Q: What does r2SCAN+rVV10 shifted to the HSE06 gap give for monoclinic Na₃Bi₂UTe₆ (C2/m)?
A: The refractive index at 589 nm normal to the ab plane is 3.13, the principal refractive index at 589 nm (24° from b) is 3.46 and the principal refractive index at 589 nm (24° from a) is 3.49.

Q: What does r2SCAN+U shifted to the HSE06 gap give for trigonal KMnInF₆ (P3̄1c)?
A: The refractive index perpendicular to the c axis at 589 nm is 1.43 and the index of refraction along c at a wavelength of 589 nm is 1.40.

Q: What does r2SCAN+D3(BJ) give for HfZr2S3Se3 (Cm) (+1.6% biaxial strain in the (001) plane, other dimensions held)?
A: The computed smallest valence-to-conduction band gap at the same k-point is 1.236 eV.

Task: estimate the r2SCAN+rVV10 with HSE06 band edges result for the orthorhombic Sb₂S₃ (100)/tetragonal Hg₂GeSe₄ (001) interface.
Answer: valence band lineup (Sb₂S₃ measured from Hg₂GeSe₄) -0.30 eV and conduction band lineup (Sb₂S₃ measured from Hg₂GeSe₄) 0.37 eV

Q: What does r²SCAN give for tetragonal YRu₂Ga₂C (P4/mmm)?
A: The shear modulus G is 96.3 GPa, the Young's modulus (Y) is 244 GPa, the negative ratio of transverse to axial strain is 0.27, the density is 8.04 g/cm3, the bulk modulus B is 170 GPa and the universal anisotropy index A^U is 0.54.

Q: What does r²SCAN give for Sc2AgAl8 (P4/mmm)?
A: The DOS at the Fermi level is 0.36 per eV per atom.

Task: estimate the DD-r2SCANH result for rhombohedral ScGaF₆ (R3̄).
Answer: computed smallest valence-to-conduction band gap at the same k-point 12.73 eV

Task: estimate the r2SCAN+rVV10 shifted to the HSE06 gap result for orthorhombic AlPSe₄ (P222).
Answer: index of refraction along a at a wavelength of 589 nm 2.48, index of refraction along b at a wavelength of 589 nm 2.50 and index of refraction along c at a wavelength of 589 nm 2.38